Compound; Symmetry; Case; Functional; Remark; Result
MgHg2S3; Cc; +2.4% uniaxial strain along [010]; PBEsol+D3(BJ); -; "E_strained − E_unstrained 1.541 meV atom⁻¹; uniaxial tensile stress (negative in compression) 0.868 GPa"
Ca5Se4Te; I4/m; -1% biaxial strain in the (001) plane; r2SCAN+D3(BJ)-ATM; -; "E_strained − E_unstrained 2.254 meV atom⁻¹; avg. in-plane stress (+ = tension) -1.376 GPa"
ilmenite-type magnesium metagermanate; R-3, rhombohedral; (10-10) plane strained biaxially by +3%, remaining dimensions unchanged; rigid-ion Morse (force field); -; "E_strained − E_unstrained 21.73 meV atom⁻¹; avg. in-plane stress (+ = tension) 10.69 GPa"
C4H7BrINTe2; Cc, monoclinic; uniaxial [001] strain of +2%, laterally clamped; PET-OMat-S (machine-learned potential); -; "E_strained − E_unstrained 0.267 meV atom⁻¹; uniaxial tensile stress (negative in compression) 0.165 GPa"
brookite TiO2; Pbca; +0.75% uniaxial strain along [100]; rigid-ion Morse (force field); -; "E_strained − E_unstrained 0.495 meV atom⁻¹; uniaxial tensile stress (negative in compression) 1.970 GPa"
α-germanium monotelluride; -; shear strain of +1.5% between the [0001] and [1-100] directions; DFT-PBEsol; -; "E_strained − E_unstrained 0.731 meV atom⁻¹; shearing stress 0.597 GPa"
LuCuO2; P63/mmc, hexagonal; (10-10) plane strained biaxially by -1.5%, remaining dimensions unchanged; optB88-vdW; -; "E_strained − E_unstrained 7.005 meV atom⁻¹; avg. in-plane stress (+ = tension) -5.307 GPa"
Ca4Co3Ir3Pb2; R-3m; +1% biaxial strain in the (0001) plane; SevenNet-0 (machine-learned potential); -; "E_strained − E_unstrained 1.923 meV atom⁻¹; avg. in-plane stress (+ = tension) 1.560 GPa"
Ga2Sb; P63/mmc, hexagonal; uniaxial strain ∥ [0001]: +1.2%; SCAN; doubtful; E_strained − E_unstrained 1.636 meV atom⁻¹
WN2; P-6m2; +1.2% biaxial strain in the (10-10) plane; WC; -; "E_strained − E_unstrained 7.200 meV atom⁻¹; avg. in-plane stress (+ = tension) 10.10 GPa"
alpha-lead(IV) oxide; Pbcn, orthorhombic; uniaxial strain ∥ [100]: -0.5%; DFT (r2SCAN); -; "E_strained − E_unstrained 0.098 meV atom⁻¹; uniaxial tensile stress (negative in compression) -0.447 GPa"
SbS; P-3m1, trigonal; shear strain of +2.25% between the [11-20] and [0001] directions; vdW-DF3-opt1; -; "E_strained − E_unstrained 1.070 meV atom⁻¹; shearing stress 0.615 GPa"
Rb2TiBrCl5; I4mm, tetragonal; uniaxial strain ∥ [110]: +1.5%; DFT (r2SCAN); -; "E_strained − E_unstrained 0.188 meV atom⁻¹; uniaxial tensile stress (negative in compression) 0.225 GPa"
2H-carborundum; P63mc, hexagonal; uniaxial strain ∥ [0001]: -3%; SevenNet-0 (machine-learned potential); -; "E_strained − E_unstrained 11.07 meV atom⁻¹; uniaxial tensile stress (negative in compression) -11.23 GPa"
MoNiAg2Al6; Amm2, orthorhombic; uniaxial strain ∥ [100]: -2%; PET-MAD-S 1.6 (machine-learned potential); -; "E_strained − E_unstrained 3.294 meV atom⁻¹; uniaxial tensile stress (negative in compression) -3.464 GPa"
Sn2PtTe6; P-3m1, trigonal; -3.6% equibiaxial strain in (10-10); rev-vdW-DF2; doubtful; E_strained − E_unstrained 17.05 meV atom⁻¹
B2NP; Pmc21, orthorhombic; -2.4% equibiaxial strain in (100); DFT (r2SCAN); -; "E_strained − E_unstrained 21.82 meV atom⁻¹; avg. in-plane stress (+ = tension) -17.09 GPa"
BaSrZn2Sn2; P-3m1, trigonal; (0001) plane strained biaxially by -2.4%, remaining dimensions unchanged; MACE-MPA-0 (machine-learned potential); -; "E_strained − E_unstrained 13.35 meV atom⁻¹; avg. in-plane stress (+ = tension) -3.229 GPa"
Rb2TeSeS4; P1, triclinic; uniaxial strain ∥ [001]: -2.4%; DFT-PBEsol; -; "E_strained − E_unstrained 0.821 meV atom⁻¹; uniaxial tensile stress (negative in compression) -0.367 GPa"
Hf2ZrSSe5; Cm, monoclinic; (001) plane strained biaxially by +2%, remaining dimensions unchanged; MACE-MPA-0+D3(BJ) (machine-learned potential); -; "E_strained − E_unstrained 7.575 meV atom⁻¹; avg. in-plane stress (+ = tension) 2.436 GPa"
Sr3Ga3Ge2TaO14; P321, trigonal; +3% equibiaxial strain in (0001); DFT (r2SCAN); -; "E_strained − E_unstrained 11.77 meV atom⁻¹; avg. in-plane stress (+ = tension) 4.442 GPa"
PtO2 (platinum(IV) oxide); P63mc, hexagonal; (0001) plane strained biaxially by +2%, remaining dimensions unchanged; DFT (LDA); -; "E_strained − E_unstrained 14.21 meV atom⁻¹; avg. in-plane stress (+ = tension) 9.883 GPa"
MgLa2Co2; Cmmm, orthorhombic; uniaxial strain ∥ [001]: -2.4%; SevenNet-l3i5 (machine-learned potential); -; "E_strained − E_unstrained 1.704 meV atom⁻¹; uniaxial tensile stress (negative in compression) -0.943 GPa"
Ni2PtAl3; P3m1, trigonal; +0.5% equibiaxial strain in (10-10); EAM (force field); -; "E_strained − E_unstrained 0.365 meV atom⁻¹; avg. in-plane stress (+ = tension) 0.817 GPa"